Calculated properties

1. TiRhAu2 (Pmmn): r²SCAN net magnetic moment 0.00 μB per atom
2. Li2BeH4 (Pmn21): r²SCAN net magnetic moment 0.00 μB per atom
3. rutile TiO2 (P42/mnm): PBEsol net magnetic moment 0.00 μB per atom
4. cubic CsPbCl3: r2SCAN+rVV10 net magnetic moment 0.00 μB per atom
5. Ni2CoSiS4 (No. 5): r²SCAN net magnetic moment 0.00 μB per atom
6. scandium boride (Sc5B6) (No. 187): LDA net magnetic moment 0.04 μB per atom
7. ferroelectric NaNO2: PBE net magnetic moment 0.00 μB per atom
8. intermetallic Co3Ni2Cu (No. 164): r2SCAN+rVV10 (remark: the magnetic order is undecided) net magnetic moment 1.13 μB per atom
9. intermetallic Y2Ir2In (No. 71): r²SCAN net magnetic moment 0.00 μB per atom
10. Tl(IO3)3 (No. 148): r2SCAN+rVV10 net magnetic moment 0.00 μB per atom
11. manganese telluride (MnTe) (No. 225): PBEsol (remark: not the ground state) net magnetic moment 2.11 μB per atom
12. BiSbSi2Se6 (No. 146): rev-vdW-DF2 net magnetic moment 0.00 μB per atom
13. SmSiBO5 (No. 144): r²SCAN (remark: 4f moments left out) net magnetic moment 0.00 μB per atom
14. neptunium platinum germanide (NpPt2Ge2) (No. 129): r²SCAN net magnetic moment 0.00 μB per atom
15. bismuth copper indium telluride (BiCu2In3Te4) (No. 119): HSE06 net magnetic moment 0.00 μB per atom
16. Zn3SiO5 (R3m): HSE06 net magnetic moment 0.00 μB per atom
17. hafnium vanadium carbide (HfVC) (No. 129): r²SCAN net magnetic moment 0.00 μB per atom
18. scheelite-type LuAsO4: r2SCAN+rVV10 net magnetic moment 0.00 μB per atom
19. thallium lead antimonide (Tl2PbSb) (No. 129): r²SCAN net magnetic moment 0.00 μB per atom
20. zirconium iridium bismuth antimonide (Zr3Ir3BiSb2) (No. 156): r2SCAN+D4 net magnetic moment 0.00 μB per atom
21. intermetallic IrZnGa (No. 43): r²SCAN net magnetic moment 0.00 μB per atom
22. CuPF6 (No. 148): r²SCAN net magnetic moment 0.00 μB per atom
23. Mg2Ru5Sn3 (P63/mmc): r²SCAN net magnetic moment 0.00 μB per atom
24. double perovskite Ba2InNbO6: r²SCAN net magnetic moment 0.00 μB per atom
25. Ba5Zr5Ge2S19 (No. 4): r²SCAN net magnetic moment 0.00 μB per atom
26. NaVOH3 (No. 2), same cell size and shape as NaNbOH3: HSE06 net magnetic moment 0.17 μB per atom
27. NaMgFeF6 (Pm): r2SCAN+U net magnetic moment 0.00 μB per atom
28. Fe3O5(OH) (No. 36): r2SCAN+U net magnetic moment 0.00 μB per atom
29. scandium phosphide (Sc3P2) (No. 62): r²SCAN net magnetic moment 0.00 μB per atom
30. niobium tungsten boride (NbW2B4) (No. 71): PBE net magnetic moment 0.00 μB per atom
31. beryllium aluminum boride (BeAlB2) (No. 63): LDA net magnetic moment 0.00 μB per atom
32. thallium lead chloride (Tl2PbCl4) (No. 122): r2SCAN+rVV10 net magnetic moment 0.00 μB per atom